Computed values

Formula  Symmetry  Theory  Remark  Result
SrCeCuS4  P2_1/m  DFT-r2SCAN  -  unit cell volume 303.4 Å³; number of formula units Z 2
CaYAlO4  Cmcm  DFT-r2SCAN  -  unit cell volume (28 atoms) 312.8 Å³
BaCaPbBi  Pmmm  PET-OMAD-S (machine-learned potential)  -  unit cell volume 133.4 Å³; number of formula units Z 1
NpS2  Fm-3m  DFT-r2SCAN  -  unit cell volume 273.7 Å³; number of atoms in the cell 12
Ta5Co3Sn4  P-43m  DFT-r2SCAN  -  unit cell volume 226.9 Å³; number of atoms in the cell 12
Ru5Ir2Si2Ge2  P3m1  PET-OMat-S (machine-learned potential)  -  unit cell volume (11 atoms) 164.2 Å³
MnSn3Te4  Pm-3m  DFT-PBE  not the ground state  unit cell volume (8 atoms) 247.8 Å³; volume per atom 30.97 Å³
YCu  Pm-3m  DFT-PBEsol  -  unit cell volume 40.16 Å³; number of atoms in the cell 2
MgGa2GeN4  I-42m  WC  -  unit cell volume (Z = 2) 189.3 Å³
GaBPAs  R3m  BEEF-vdW  -  unit cell volume (hexagonal axes) 210.1 Å³; number of atoms in the cell 12
Dy2CoAs2  P6_3/mmc  DFT-r2SCAN  -  unit cell volume (Z = 2) 204.3 Å³
Ca12Zn6Ga  Im-3  DFT-r2SCAN  -  unit cell volume (38 atoms) 1127 Å³